r2SCAN gives the barium silver selenide BaAg₆Se₄ (I4/mmm, no. 139) an electric field gradient (EFG) Vzz at barium nuclei of 0.90 ×10²¹ V/m², a Ba-site field-gradient asymmetry parameter of 0.00, a magnitude of e²qQ/h at the Ba site of 5.16 MHz and a position of the highest-frequency peak in the barium NQR spectrum of 2.58 MHz.

r2SCAN predicts that Eu2RuH6 (Fm-3m) has an electric field gradient (EFG) Vzz at europium nuclei of 0.00 ×10²¹ V/m², an electric field gradient (EFG) Vzz at ruthenium nuclei of 0.00 ×10²¹ V/m², an electric field gradient (EFG) Vzz at hydrogen nuclei of 0.80 ×10²¹ V/m², a H-site field-gradient asymmetry parameter of 0.00, a magnitude of e²qQ/h at the H site of 0.056 MHz and a position of the highest-frequency peak in the hydrogen NQR spectrum of 0.042 MHz.

r²SCAN+rVV10 predicts that intermetallic BaSr₅Bi₄ (C2/m, no. 12) has an electric field gradient (EFG) Vzz at barium nuclei of 12.1 ×10²¹ V/m², a Ba-site field-gradient asymmetry parameter of 0.42, a magnitude of e²qQ/h at the Ba site of 69.1 MHz and a position of the highest-frequency peak in the barium NQR spectrum of 35.6 MHz.

r2SCAN gives TiCr4Al (F-43m) an electric field gradient (EFG) Vzz at titanium nuclei of 0.00 ×10²¹ V/m², an electric field gradient (EFG) Vzz at chromium nuclei of -3.00 ×10²¹ V/m², a Cr-site field-gradient asymmetry parameter of 0.00, a magnitude of e²qQ/h at the Cr site of 10.9 MHz, a position of the highest-frequency peak in the chromium NQR spectrum of 5.44 MHz and an electric field gradient (EFG) Vzz at aluminum nuclei of 0.00 ×10²¹ V/m².

r2SCAN predicts that TaWMo2 (Immm) has an electric field gradient (EFG) Vzz at molybdenum nuclei of -1.09 ×10²¹ V/m², a Mo-site field-gradient asymmetry parameter of 0.81, a magnitude of e²qQ/h at the Mo site of 0.582 MHz and a position of the highest-frequency peak in the molybdenum NQR spectrum of 0.159 MHz.

r2SCAN predicts that intermetallic VPt₁₂Al₃ (P4/mmm, no. 123) has an electric field gradient (EFG) Vzz at vanadium nuclei of -2.51 ×10²¹ V/m², a V-site field-gradient asymmetry parameter of 0.00, a magnitude of e²qQ/h at the V site of 3.16 MHz and a position of the highest-frequency peak in the vanadium NQR spectrum of 0.677 MHz.

r²SCAN+rVV10 gives C₂₁H₁₂ClN₃O (P-1, no. 2) an electric field gradient (EFG) Vzz at oxygen nuclei of 17.7 ×10²¹ V/m², an O-site field-gradient asymmetry parameter of 0.56, a magnitude of e²qQ/h at the O site of 10.9 MHz, a position of the highest-frequency peak in the oxygen NQR spectrum of 3.11 MHz, an electric field gradient (EFG) Vzz at chlorine nuclei of 34.5 ×10²¹ V/m² and a Cl-site field-gradient asymmetry parameter of 0.12.

r2SCAN gives SrCeZn4 (Imm2) an electric field gradient (EFG) Vzz at strontium nuclei of -3.06 ×10²¹ V/m², a Sr-site field-gradient asymmetry parameter of 0.22, a magnitude of e²qQ/h at the Sr site of 22.6 MHz and a position of the highest-frequency peak in the strontium NQR spectrum of 3.75 MHz.

r2SCAN predicts that the manganese cobalt boride Mn₃CoB₄ (Pm, no. 6) has an electric field gradient (EFG) Vzz at cobalt nuclei of -4.58 ×10²¹ V/m², a Co-site field-gradient asymmetry parameter of 0.49, a magnitude of e²qQ/h at the Co site of 46.5 MHz and a position of the highest-frequency peak in the cobalt NQR spectrum of 9.71 MHz.

r2SCAN predicts that Al2TeS4 (I4/m) has an electric field gradient (EFG) Vzz at aluminum nuclei of -1.23 ×10²¹ V/m², an Al-site field-gradient asymmetry parameter of 0.00, a magnitude of e²qQ/h at the Al site of 4.35 MHz, a position of the highest-frequency peak in the aluminum NQR spectrum of 1.31 MHz, an electric field gradient (EFG) Vzz at tellurium nuclei of -147 ×10²¹ V/m² and a Te-site field-gradient asymmetry parameter of 0.00.

r2SCAN predicts that the tungsten molybdenum aluminum germanide W₂MoAl₄Ge₂ (C2, no. 5) has an electric field gradient (EFG) Vzz at germanium nuclei of -6.03 ×10²¹ V/m², a Ge-site field-gradient asymmetry parameter of 0.24, a magnitude of e²qQ/h at the Ge site of 28.6 MHz and a position of the highest-frequency peak in the germanium NQR spectrum of 4.74 MHz.

r2SCAN predicts that La₂NaSbO₆ (R-3, no. 148) has an electric field gradient (EFG) Vzz at oxygen nuclei of 5.79 ×10²¹ V/m², an O-site field-gradient asymmetry parameter of 0.51, a magnitude of e²qQ/h at the O site of 3.59 MHz and a position of the highest-frequency peak in the oxygen NQR spectrum of 1.03 MHz.

r²SCAN+rVV10 predicts that wurtzite HgSe has an electric field gradient (EFG) Vzz at selenium nuclei of 0.20 ×10²¹ V/m² and a Se-site field-gradient asymmetry parameter of 0.00.

r²SCAN+U gives Fe₄Mn₄CaSr₇O₂₄ (R3m, no. 160) an electric field gradient (EFG) Vzz at calcium nuclei of 0.00 ×10²¹ V/m².

r2SCAN gives the lithium manganese plutonium sulfide Li₂Mn₃PuS₆ (C2/m, no. 12) an electric field gradient (EFG) Vzz at lithium nuclei of -0.012 ×10²¹ V/m², a Li-site field-gradient asymmetry parameter of 0.93, a magnitude of e²qQ/h at the Li site of 0.011 MHz and a position of the highest-frequency peak in the lithium NQR spectrum of 0.006 MHz.

r2SCAN gives intermetallic Ba₃RhAg₂ (Pnma, no. 62) an electric field gradient (EFG) Vzz at rhodium nuclei of 5.79 ×10²¹ V/m² and a Rh-site field-gradient asymmetry parameter of 0.48.

r2SCAN gives Sc₄Te₃Se (Cmmm, no. 65) an electric field gradient (EFG) Vzz at selenium nuclei of 2.06 ×10²¹ V/m² and a Se-site field-gradient asymmetry parameter of 0.03.

r²SCAN+rVV10 gives RbLa2CuS4 (Cmcm) an electric field gradient (EFG) Vzz at rubidium nuclei of -1.78 ×10²¹ V/m², a Rb-site field-gradient asymmetry parameter of 0.19, a magnitude of e²qQ/h at the Rb site of 5.75 MHz, a position of the highest-frequency peak in the rubidium NQR spectrum of 2.89 MHz, an electric field gradient (EFG) Vzz at lanthanum nuclei of 1.70 ×10²¹ V/m² and a La-site field-gradient asymmetry parameter of 0.13.

r²SCAN+U gives the thallium magnesium uranium bromide TlMgUBr₆ (P-31c, no. 163) an electric field gradient (EFG) Vzz at thallium nuclei of -1.74 ×10²¹ V/m², a Tl-site field-gradient asymmetry parameter of 0.00, an electric field gradient (EFG) Vzz at magnesium nuclei of -0.122 ×10²¹ V/m², a Mg-site field-gradient asymmetry parameter of 0.00, a magnitude of e²qQ/h at the Mg site of 0.586 MHz and a position of the highest-frequency peak in the magnesium NQR spectrum of 0.176 MHz.

r²SCAN+rVV10 predicts that C₄H₁₄MnN₈O₆ (P-1, no. 2) has an electric field gradient (EFG) Vzz at manganese nuclei of 3.93 ×10²¹ V/m², a Mn-site field-gradient asymmetry parameter of 0.88, a magnitude of e²qQ/h at the Mn site of 31.3 MHz and a position of the highest-frequency peak in the manganese NQR spectrum of 8.45 MHz.

r²SCAN+rVV10 gives C₁₅H₉Br₂NO₃ (P-1, no. 2) an electric field gradient (EFG) Vzz at nitrogen nuclei of -1.98 ×10²¹ V/m², a N-site field-gradient asymmetry parameter of 0.51, a magnitude of e²qQ/h at the N site of 0.980 MHz and a position of the highest-frequency peak in the nitrogen NQR spectrum of 0.860 MHz.

r²SCAN+rVV10 predicts that Ag₂NaSbS₄ (I-42m, no. 121) has an electric field gradient (EFG) Vzz at sodium nuclei of 1.04 ×10²¹ V/m², a Na-site field-gradient asymmetry parameter of 0.00, a magnitude of e²qQ/h at the Na site of 2.62 MHz, a position of the highest-frequency peak in the sodium NQR spectrum of 1.31 MHz, an electric field gradient (EFG) Vzz at silver nuclei of 2.70 ×10²¹ V/m² and an Ag-site field-gradient asymmetry parameter of 0.00.

r2SCAN predicts that the scandium copper silicide Sc₃Cu₄Si₄ (Immm, no. 71) has an electric field gradient (EFG) Vzz at copper nuclei of -1.89 ×10²¹ V/m², a Cu-site field-gradient asymmetry parameter of 0.54, a magnitude of e²qQ/h at the Cu site of 10.1 MHz and a position of the highest-frequency peak in the copper NQR spectrum of 5.27 MHz.

r2SCAN gives Mg3NiPd12 (P4/mmm) an electric field gradient (EFG) Vzz at nickel nuclei of 6.23 ×10²¹ V/m², a Ni-site field-gradient asymmetry parameter of 0.00, a magnitude of e²qQ/h at the Ni site of 24.4 MHz and a position of the highest-frequency peak in the nickel NQR spectrum of 12.2 MHz.

r2SCAN gives intermetallic MoMnFe (Imma, no. 74) an electric field gradient (EFG) Vzz at molybdenum nuclei of -2.30 ×10²¹ V/m², a Mo-site field-gradient asymmetry parameter of 0.54, a magnitude of e²qQ/h at the Mo site of 1.22 MHz, a position of the highest-frequency peak in the molybdenum NQR spectrum of 0.349 MHz, an electric field gradient (EFG) Vzz at manganese nuclei of 2.47 ×10²¹ V/m² and a Mn-site field-gradient asymmetry parameter of 0.71.

r²SCAN+rVV10 predicts that CaAl2Si2-type Mg₂BaAs₂ has an electric field gradient (EFG) Vzz at barium nuclei of -4.37 ×10²¹ V/m², a Ba-site field-gradient asymmetry parameter of 0.00, a magnitude of e²qQ/h at the Ba site of 24.9 MHz, a position of the highest-frequency peak in the barium NQR spectrum of 12.5 MHz, an electric field gradient (EFG) Vzz at magnesium nuclei of 0.038 ×10²¹ V/m² and a Mg-site field-gradient asymmetry parameter of 0.00.

r2SCAN gives the magnesium tin fluoride MgSnF₄ (Cmc2₁, no. 36) an electric field gradient (EFG) Vzz at magnesium nuclei of 1.86 ×10²¹ V/m², a Mg-site field-gradient asymmetry parameter of 0.18, a magnitude of e²qQ/h at the Mg site of 8.97 MHz, a position of the highest-frequency peak in the magnesium NQR spectrum of 2.67 MHz, an electric field gradient (EFG) Vzz at tin nuclei of -19.2 ×10²¹ V/m² and a Sn-site field-gradient asymmetry parameter of 0.12.

r2SCAN gives intermetallic TaRuZn (Cmcm, no. 63) an electric field gradient (EFG) Vzz at tantalum nuclei of 17.7 ×10²¹ V/m², a Ta-site field-gradient asymmetry parameter of 0.39, a magnitude of e²qQ/h at the Ta site of 1360 MHz, a position of the highest-frequency peak in the tantalum NQR spectrum of 287 MHz, an electric field gradient (EFG) Vzz at ruthenium nuclei of 1.41 ×10²¹ V/m² and a Ru-site field-gradient asymmetry parameter of 0.10.

r²SCAN+rVV10 gives Sb2AsS2 (C2/m) an electric field gradient (EFG) Vzz at arsenic nuclei of -9.52 ×10²¹ V/m², an As-site field-gradient asymmetry parameter of 0.82, a magnitude of e²qQ/h at the As site of 71.6 MHz and a position of the highest-frequency peak in the arsenic NQR spectrum of 39.6 MHz.

r²SCAN+U predicts that CuP₂O₆ (C2/c, no. 15) has an electric field gradient (EFG) Vzz at copper nuclei of -16.3 ×10²¹ V/m², a Cu-site field-gradient asymmetry parameter of 0.03, a magnitude of e²qQ/h at the Cu site of 86.7 MHz, a position of the highest-frequency peak in the copper NQR spectrum of 43.4 MHz, an electric field gradient (EFG) Vzz at phosphorus nuclei of -6.64 ×10²¹ V/m² and a P-site field-gradient asymmetry parameter of 0.62.

r2SCAN predicts that the molybdenum iron gallium nitride Mo₂FeGaN (P4/mmm, no. 123) has an electric field gradient (EFG) Vzz at gallium nuclei of -3.24 ×10²¹ V/m², a Ga-site field-gradient asymmetry parameter of 0.00, a magnitude of e²qQ/h at the Ga site of 13.4 MHz, a position of the highest-frequency peak in the gallium NQR spectrum of 6.69 MHz, an electric field gradient (EFG) Vzz at nitrogen nuclei of 2.10 ×10²¹ V/m² and a N-site field-gradient asymmetry parameter of 0.00.

r2SCAN gives the scandium manganese copper carbide Sc₄Mn₂Cu₃C₃ (C2/c, no. 15) an electric field gradient (EFG) Vzz at manganese nuclei of 4.08 ×10²¹ V/m², a Mn-site field-gradient asymmetry parameter of 0.47, a magnitude of e²qQ/h at the Mn site of 32.6 MHz and a position of the highest-frequency peak in the manganese NQR spectrum of 9.40 MHz.